β-SnB<sub>4</sub>O<sub>7</sub>, V<sub>B</sub>, 4b site (0.25, 0.82, 0.91) by HSE06 -> (-2/-3) charge transition level above the VBM 1.26 eV, (-2/-3) charge transition level below the CBM 3.53 eV
Y3TaO7 in C2221, Fe on Ta's site by r2SCAN with HSE06 band edges (remark: further charges may be stable) -> (+1/0) charge transition level above the VBM 0.71 eV, (+1/0) charge transition level below the CBM 4.44 eV, (0/-1) charge transition level above the VBM 1.62 eV, (0/-1) charge transition level below the CBM 3.53 eV, (-1/-2) charge transition level above the VBM 2.08 eV, (-1/-2) charge transition level below the CBM 3.07 eV